First-principles data

Q: What does r2SCAN+rVV10 give for BaSr2SiO (P4/mmm)?
A: The D(E_F) is 0.014 per eV per atom.